DFT results

Al8 Ga4 Pd1 Pt1 Y2 (I4/mmm) by DFT (PBEsol) → energy of formation -0.58 eV per atom
Ag1 Lu1 Si1 (P-62m) by r2SCAN meta-GGA → energy of formation -0.59 eV per atom